DFT results

## (110)-oriented anti-Th3P4-type Y4Sb3 surface, outermost layer a half-occupied layer of Y, subsurface Sb
r²SCAN+rVV10 results
surface energy σ: 1.2 J/m^2

## haradaite (SrVSi2O7)
r²SCAN+U results
magnetization M: 0.0 Bohr magnetons per atom

## Cr1 Mg2 N4 Zn1 (I-42m), p-type conduction
r²SCAN + SOC results
remark: The undoped crystal's own electrons and holes change the coefficient by 10 μV/K or more up to 10¹⁹ per cm³ at 900 K, and the second set's often at heavier doping and lower temperature too. Those values hang on the gap, and on giving electrons and holes the same relaxation time. r2SCAN usually makes a gap too narrow. HSE06 gives these bands a gap of 1.91 eV
S at carrier concentration 1e+18 cm⁻³ and T = 300 K: 714 μV/K
S at carrier concentration 1e+19 cm⁻³ and T = 300 K: 516 μV/K
S at carrier concentration 1e+20 cm⁻³ and T = 300 K: 319 μV/K
S at carrier concentration 1e+21 cm⁻³ and T = 300 K: 135 μV/K

## Na2YAsO4 (P2/m)
HSE06 results
computed electronic band gap: 2.4 eV

## Br2 Cl1 Nb1 O1 (C2)
r²SCAN+D3(BJ)-ATM results
wavenumber of the lowest-lying optical phonon at the Brillouin zone centre (negative if imaginary): 37.18 cm⁻¹
average electronic part of the relative permittivity: 4.195
orientationally averaged refractive index in the long-wavelength limit: 2.048

## Ba2TaO4 (I4/mmm)
PBEsol + SOC results
superconducting pairing gap: 0.033 meV
λ_L: 71 nm
coherence length: 2200 nm
renormalized Sommerfeld coefficient γ_0(1 + λ_ep): 6.3 mJ/(K² mol of formula units)
sum of the spin-up and spin-down DOS at the Fermi energy: 0.28 per eV per atom
intraband plasma frequency Ω_p: 3.3 eV

## K6CdTe4 (P63mc)
r²SCAN+rVV10 results
1D u_rms(K) at 0 K: 0.071 Å
1D u_rms(Cd) at 0 K: 0.047 Å
1D u_rms(Te) at 0 K: 0.048 Å

## Cu2 Mo1 O12 Sr4 W1 (P4/m)
r²SCAN+U results
E_form: -2.4 eV atom⁻¹